First-principles data

Y2NiSi3Se (space group Cmcm, orthorhombic) by r²SCAN => cell volume per atom 19 Å³/atom
vanadium manganese carbide (V2Mn2C3) (space group R-3m, rhombohedral) by PBEsol => cell volume per atom 9 Å³/atom
Ac2Mn2O3Se2 (space group I4/mmm, tetragonal) by r²SCAN => cell volume per atom 19 Å³/atom
zirconium niobium nitride (ZrNbN2) (space group Pmmn, orthorhombic) by PBEsol => cell volume per atom 11 Å³/atom